PET-OMat-S (machine-learned potential) run on Ni2LaMgS6 in Fm-3m finished: cell volume (Z = 4) = 735.2 Å³, volume per atom = 18.38 Å³
WC run on Cu2AgPSe4 in I-42m finished: volume of the conventional unit cell = 342.0 Å³, number of atoms in the cell = 16
r²SCAN run on MnWN2 in Pbcm finished: unit cell volume = 162.4 Å³, number of formula units Z = 4
MACE-MPA-0 (machine-learned potential) run on Ga3ScO6 in P-3m1 finished: unit cell volume (Z = 1) = 110.0 Å³
r²SCAN run on Ag3Mg2Sr in Cmcm finished: unit cell volume (24 atoms) = 576.5 Å³
GGA-PBEsol run on InCu4Ca in F-43m finished: volume of the unit cell = 363.4 Å³, number of atoms in the cell = 24
GGA-PBEsol run on GaPtLa2 in P21/m finished: volume of the unit cell (Z = 2) = 204.9 Å³
SevenNet-0 (machine-learned potential) run on Cr4Te3Se5 in R3 finished: volume of the conventional unit cell (hexagonal axes, 36 atoms) = 753.7 Å³
GGA-PBEsol run on LaB2C2 in P4/mbm finished: cell volume (Z = 2) = 113.3 Å³, volume per atom = 11.33 Å³
Stillinger-Weber (force field) run on CdSe in P3121 (remark: doubtful) finished: unit cell volume = 160.0 Å³, number of atoms in the cell = 6, volume per atom = 26.66 Å³
mBEEF run on PdPtZr2Ge2 in P-6m2 finished: volume of the unit cell = 102.3 Å³, number of atoms in the cell = 6
r2SCAN+rVV10 run on PdC in R-3m finished: unit cell volume (hexagonal axes, 12 atoms) = 125.0 Å³
LDA run on Hf2CN in I41/amd finished: unit cell volume = 184.8 Å³, number of formula units Z = 4
LDA run on HgCd4S3Se2 in Imm2 finished: conventional cell volume = 514.8 Å³, number of formula units Z = 2, volume per atom = 25.74 Å³
r2SCAN+D4 run on Y2Fe14B in P42/mnm finished: cell volume (Z = 4) = 906.4 Å³
r²SCAN run on Mn4GeSe2 in I4/mmm finished: unit cell volume = 304.1 Å³, number of atoms in the cell = 14
BEEF-vdW run on InNi in P6/mmm finished: cell volume V = 108.5 Å³, number of formula units Z = 3
r²SCAN run on Cu2PtY3Cd2Mg in Amm2 finished: unit cell volume = 384.1 Å³, number of formula units Z = 2
r²SCAN run on Al7MgAg8O16 in R-3m finished: unit-cell volume (hexagonal axes) = 1066 Å³, number of formula units Z = 3, volume per atom = 11.10 Å³
r²SCAN run on LaAc2NpO8 in P2/m finished: cell volume V = 186.4 Å³, number of formula units Z = 1
PET-OMAD-S (machine-learned potential) run on Sr3BeN2O in P4/mmm finished: volume of the conventional unit cell (7 atoms) = 117.7 Å³, volume per atom = 16.82 Å³
r²SCAN run on Fe2MgY in P4/nmm finished: unit-cell volume (Z = 12) = 961.4 Å³
r²SCAN run on ZrHf3N in Pmn21 finished: unit cell volume (10 atoms) = 187.1 Å³, volume per atom = 18.71 Å³
r²SCAN run on TiZnGa14As16 in R3m finished: unit cell volume (hexagonal axes, 96 atoms) = 2195 Å³